DFT (r2SCAN) run on TiMoSi₄ [C2/m] finished: quadrupole coupling size (Mo) = 1.40 MHz, highest NQR line (Mo) = 0.382 MHz